Simulation summary

[r²SCAN] Na2TiCrSe4 (space group P2/m): net magnetic moment per formula unit = 4.0 μB
[BEEF-vdW] Pd2Pt3Fe4 (space group C2/m, monoclinic): total magnetic moment = 13.80 μB/formula unit
[r²SCAN+rVV10] PbPdTh (space group P-62m, hexagonal): magnetic moment per formula unit = 0.00 μB
[r²SCAN] Pd2Tl2O5 (space group P42/mmc, tetragonal) (remark: the magnetic order is undecided): magnetic moment = 0.34 μB per formula unit
[PBE] Fe3Mn3Ge2 (space group R-3m, rhombohedral) (remark: doubtful; another spin order may be lower): net magnetic moment = 5.05 μB/formula unit
[r²SCANh] BaCdGa4O8 (space group P-31m): total spin moment = 0.00 μB per formula unit
[r²SCAN+rVV10] CaSc4In2S8 (space group C2/m): magnetic moment = 0.00 μB per formula unit
[HISS] Co2Nb (space group P63/mmc, hexagonal): magnetic moment per formula unit = 4.61 μB